DFT results

According to DFT (LDA), AlCu2Ti in Fm-3m has a K0 of 164 GPa.
According to DFT (r2SCAN), Ca2OSb2Sr2 in I4/mmm has a net magnetic moment μ of 0.00 μB per atom.
According to DFT (r2SCAN), V3Ir7 in C2/m has an average net Bader charge per V atom of 1.35 e and an average net Bader charge per Ir atom of -0.58 e.
According to DFT (r2SCAN), AgHg3(20-21) surface in P-6m2 has a surface energy per unit area of 0.28 J m-2.
According to DFT (r2SCAN), AuBa3Ga in Fmmm has a L* of 75, an a* of -2, a b* of 4 and a chroma in the CIE L*a*b* colour space of 4.
According to AFQMC on cohesion (with the RPA's size correction), SrZn2N2 in P-3m1 has an E_coh (AFQMC) of 3.26 eV atom⁻¹ and a correlation share of E_coh of 59.6 %.
According to DFT (r2SCAN), Cd2SeTe in P-4m2 (-1.5% uniaxial strain along [001]) has a strain energy of 0.548 meV per atom and a uniaxial stress σ (positive in tension) of -0.338 GPa.
At the r²SCAN+rVV10 level, DyLi4Tb3Te8 in R-3m shows an atomic volume of 28.4 A^3/atom.
According to DFT (r2SCAN), Ca3O6Sb in C2/m has a worst-axis resistivity scaling figure of merit ρ0 × λ of 370 ×10⁻¹⁶ Ω m² and a charge-current spin polarization Pj of -100 %.
At the optB86b-vdW level, MoN2Zn in P63mc ((10-10)-plane biaxial strain: +3%, cell clamped out of plane) shows a density of states within about 0.2 eV of the Fermi energy of 0.055 states/eV per atom.
According to r²SCAN+DMFT at 600 K, paramagnetic, Ba3Mn2O5Sc2Si2 in I4/mmm (double counting: following, bands: r2scan, kelvin: 600) has a DMFT bandgap Eg in the PM phase of 0.0 eV, a DMFT persistent local moment of 3.29 μ_B and an instantaneous local moment from dynamical mean-field theory of 3.56 μ_B.
According to r²SCAN with spin–orbit coupling, ordered Ba0.5Sr0.5Te2 in P4/nbm (remark: The undoped crystal's own electrons and holes change the coefficient by 10 μV/K or more up to 10¹⁸ per cm³ at 600 K and up to 10¹⁹ at 900 K, and the second set's often at heavier doping and lower temperature too. Those values hang on the gap, and on giving electrons and holes the same relaxation time. r2SCAN usually makes a gap too narrow. HSE06 gives these bands a gap of 0.94 eV) has an undoped conductivity σ divided by scattering time τ at 300 K of 3.4e-05 ×10¹⁸ per Ω m s, an undoped conductivity σ divided by scattering time τ at 600 K of 0.032 ×10¹⁸ per Ω m s and an undoped conductivity σ divided by scattering time τ at 900 K of 0.40 ×10¹⁸ per Ω m s.
At the r²SCAN+rVV10 level, CeNa5S4 in Immm shows a me* of 14.00 m_e.
According to r²SCAN+rVV10 with HSE06 band edges, a Sn monovacancy (V(Sn)) in ilmenite O3SnTi (Δμ at the growth limit of lowest defect ΔHf) has an E_form (EF at midgap) of 1.04 eV.
According to DFT (r2SCAN), Cu3ErO8Pb2Sr2 in P4/mmm has an energy separation to the next valence band of the same spin of 0.00 eV.
According to r²SCAN+rVV10 with HSE06 band edges, the hexagonal WSe2 (0001)/orthorhombic LaGaO3 (110) interface has a VBO (WSe2 − LaGaO3) of 2.13 eV and a CBO (WSe2 − LaGaO3) of -1.96 eV.